DFT results

## MgBi<sub>4</sub>O<sub>8</sub> in P-1
HSE06 with spin–orbit coupling results
intrinsic Seebeck coefficient at 900 K: -458 μV K⁻¹

## monoclinic NbTe<sub>2</sub> in C2/m
SCAN results
D(E) averaged from about 0.2 eV below to about 0.2 eV above E<sub>F</sub>: 0.407 states/eV per atom

## InCoLa<sub>4</sub>Te in Cmcm
r2SCAN results
In quadrupolar coupling constant C<sub>Q</sub> (absolute value): 24.8 MHz
highest nuclear quadrupole resonance frequency of indium: 4.05 MHz
V<sub>zz</sub> at the Te nucleus: -2.55 ×10²¹ V/m²
Te-site field-gradient asymmetry parameter: 0.96

## ordered Rb$_{1.5}$Li$_{0.5}$TcO$_{4}$ in P-3m1, No. 164
HSE06 results
size of the largest magnetic moment inside any technetium atomic sphere: 0.41 μ_B

## PtHgCl<sub>6</sub> in C2/m, ultrathin sheet, layer count 2
HSE06+D3 results
surface electron affinity χ: 5.13 eV

## Sn<sub>2</sub>RhRuBa<sub>2</sub> in P-4m2
PET-MAD-S 1.6 (machine-learned potential) results
softest optical mode frequency at q = 0 (negative if unstable): 66.72 1/cm

## Mn<sub>8</sub>Ca<sub>3</sub>SrO<sub>16</sub> in Pm
HSEsol results
largest atomic magnetic moment: 3.31 μ_B
magnetisation μ<sub>0M</sub>: 0.00 T
ferromagnetic stabilization energy relative to the lowest competing magnetic order: -61 meV per magnetic atom

## anti-CdI2-type Ta<sub>2</sub>C
r2SCAN results
average Ta vibrational frequency ω<sub>av</sub>: 160 1/cm
average C vibrational frequency ω<sub>av</sub>: 642 1/cm

## chalcopyrite AlCuSe<sub>2</sub>, 600 K
r2SCAN results
κ<sub>L</sub>: 2.5 W m⁻¹ K⁻¹
isotopically pure κ<sub>ph</sub>: 2.5 W m⁻¹ K⁻¹
lattice thermal conductivity κ<sub>L</sub> for 100 nm grains: 1.5 W m⁻¹ K⁻¹
thermal diffusivity α (lattice only): 1.3 mm²/s
volumetric specific heat at constant volume: 1.87 MJ/(m³ K)
anharmonic linewidth/frequency (heat-capacity-weighted, %): 4.5

## PuAc<sub>6</sub>O<sub>12</sub> in R-3
r2SCAN results
E_above_hull: 0.0 meV/atom
cohesive energy of the solid: 6.60 eV/atom
ρ: 8.62 g/cm³
spin-orbit-corrected formation energy per atom: -3.541 eV/atom

## In<sub>7</sub>As<sub>2</sub>Sb<sub>5</sub> in R3m
r2SCAN results
volume: 33.3 Å^3/atom

## ZnHgS<sub>2</sub> in I-42d
PET-OMAD-S (machine-learned potential) results
E<sub>form</sub>: -0.50 eV/atom